| Formula | Symmetry | Method | Result |
|---|---|---|---|
| monoclinic Cm2AuP2O | C2/m, #12 | r2SCAN meta-GGA | electric field gradient Vzz at O -0.34 ×10²¹ V/m²; O quadrupolar asymmetry parameter ηQ 0.31; absolute value of the nuclear quadrupole coupling constant of oxygen 0.211 MHz; highest-frequency O NQR line 0.062 MHz |
| trigonal CoSnTeO6 | P-31c, #163 | r2SCAN+U | electric field gradient Vzz at Te 4.10 ×10²¹ V/m²; Te quadrupolar asymmetry parameter ηQ 0.00; electric field gradient Vzz at O -11.6 ×10²¹ V/m²; O quadrupolar asymmetry parameter ηQ 0.75; absolute value of the nuclear quadrupole coupling constant of oxygen 7.17 MHz; highest-frequency O NQR line 1.98 MHz |
| rhombohedral Mg2ZrFe9 | R-3m, #166 | r2SCAN meta-GGA | electric field gradient Vzz at Mg 0.31 ×10²¹ V/m²; Mg quadrupolar asymmetry parameter ηQ 0.00; absolute value of the nuclear quadrupole coupling constant of magnesium 1.48 MHz; highest-frequency Mg NQR line 0.445 MHz; electric field gradient Vzz at Zr 9.00 ×10²¹ V/m²; Zr quadrupolar asymmetry parameter ηQ 0.00 |
| cubic Mg12RhCu6 | Im-3, #204 | r2SCAN meta-GGA | electric field gradient Vzz at Mg 1.32 ×10²¹ V/m²; Mg quadrupolar asymmetry parameter ηQ 0.93; absolute value of the nuclear quadrupole coupling constant of magnesium 6.34 MHz; highest-frequency Mg NQR line 1.70 MHz; electric field gradient Vzz at Rh 0.00 ×10²¹ V/m²; electric field gradient Vzz at Cu 1.37 ×10²¹ V/m² |